Calculated properties

[r²SCAN] magnesium vanadium oxide (Mg₄V₂O₉) [#165]: ΔHf = -2.79 eV/atom
[r²SCAN] rubidium gadolinium copper sulfide (RbGd₂CuS₄) [#63], calculated at 300 K: κL ∥ a (within one 100 nm grain) = 3.2 W/m·K, lattice contribution to the thermal conductivity along b within one grain of size 100 nm = 1.4 W/m·K, phonon thermal conductivity in the c direction inside one 100 nm grain = 1.6 W/m·K
[PET-MAD-S 1.6 (machine-learned potential)] Hg₃Mg₂PbSe₃Te₃ [#8]: lowest optical-branch frequency at the BZ center (negative for an imaginary mode) = 26.06 cm-1
[r2SCANh] CuC₄N₂H₄Cl₂ [#12]: magnetization M = 0.08 Bohr magnetons per atom
[r2SCAN+rVV10] cadmium bismuth antimonide (CdBiSb) [#2]: Fermi-level density of states = 0.28 per eV per atom
[r2SCAN shifted to the HSE06 gap] rubidium thallium gallium fluoride (Rb₂TlGa₃F₁₂) [#166]: n(0) = 1.51, optical permittivity ε_opt = 2.28, n at 589 nm = 1.52, Δn(λ → ∞) = 0.018, birefringence at 589 nm = 0.020, Abbe number Vd = 57
[PBEsol] Ti-Pd-Ag compound Ti₃PdAg₂ [#123]: lowest optical-branch frequency at the BZ center (negative for an imaginary mode) = 76.64 cm-1
[rev-vdW-DF2] Ca-Ir-Rh-Ag compound Ca₂IrRhAg [#8] (remark: doubtful: it includes the strain energy of another functional's geometry): mixing energy relative to Ca₂Rh₂Ag and Ca₂Ir₂Ag in the Immm structure = 11.66 meV/atom
[r²SCAN] film of Al on CdZnTe₂(110): interface energy = 0.812 J m⁻²
[r²SCAN] Zr-Au compound Zr₅Au₃ [#123]: distance between the nearest zirconium and gold atoms = 2.92 angstrom
[LDA] ZrTiAs2Se2 [C2/m] (remark: doubtful: it includes the strain energy of another functional's geometry): ΔE relative to the Imm2 configuration = 0.797 meV/atom
[r2SCAN + spin-orbit coupling] Co2Rh3 [C2/m]: μ₀M_spin = 1.13 T
[r²SCAN] As₄Hf₂Ni₂Pd₂Ti [#6]: worst-axis ρ0λ = 177 ×10⁻¹⁶ Ω m²
[r2SCAN with HSE06 band edges] magnesium niobium oxide (Mg₄Nb₂O₉) [#165], Mg vacancy (V_Mg), Wyckoff 4d, x = 1/3, y = 2/3, z = 0.02: number of unpaired spins in charge state +4 = 0.00, number of unpaired spins in charge state +2 = 0.00, number of unpaired spins in charge state +1 = 1, number of unpaired spins in charge state 0 = 0.00, number of unpaired spins in charge state -1 = 1, number of unpaired spins in charge state -2 = 0.00
[PET-OMat-S (machine-learned potential)] RhPt2Sn [P4/mmm], -2.4% uniaxial strain along [110] (remark: without LO-TO splitting): highest Γ-point phonon frequency = 198 cm-1
[HSE06] As₄BGa₃ [#115]: lowest optical-branch frequency at the BZ center (negative for an imaginary mode) = 70.95 cm-1
[r²SCAN] Ir4NiSi2 [R-3m], +4.5% biaxial strain in the (0001) plane: strain component in the direction normal to (0001) = -3.126 %
[HSE06] sodium terbium tungsten oxide (Na₅TbW₄O₁₆) [#88] (remark: 4f levels left out): theoretical Eg^dir = 6.20 eV, theoretical band gap with SOC = 6.13 eV, theoretical lowest direct bandgap including spin-orbit interaction = 6.13 eV
[HSE06] Ti-Cr-Fe compound TiCrFe [#38]: theoretical Eg = 0.00 eV
[r2SCAN+U] Ba₂NiO₈P₂ [#14]: main component Vzz of the EFG tensor at Ni = 2.61 ×10²¹ V/m², nickel electric field gradient (EFG) asymmetry parameter = 0.42, Ni quadrupolar coupling constant CQ (absolute value) = 10.2 MHz, highest zero-field quadrupole resonance frequency of the Ni nuclei = 5.26 MHz
[r²SCAN] Ca₅FGe₃ [#140]: ΔHf = -1.33 eV/atom
[r²SCAN] Sr-Pd-Au compound Sr₂Pd₂Au [#71]: Fermi-level density of states = 0.29 per eV per atom
[r2SCAN + spin-orbit coupling] zirconium platinum silicide (ZrPtSi) [#62] (remark: The undoped crystal's own electrons and holes change the coefficient by 10 μV/K or more up to 10²¹ per cm³ at 300 K, up to 10²¹ at 600 K and up to 10²¹ at 900 K, and the second set's often at heavier doping and lower temperature too. Those values, of which some even have their sign reversed, hang on the overlap, and on giving electrons and holes the same relaxation time. HSE06 gives these bands no gap): intrinsic σ/τ at 300 K = 20 ×10¹⁸ per Ω m s, intrinsic σ/τ at 600 K = 26 ×10¹⁸ per Ω m s, intrinsic σ/τ at 900 K = 33 ×10¹⁸ per Ω m s
[r2SCAN+U] Mn₂O₉P₂Ra [#5]: ΔHf = -2.55 eV/atom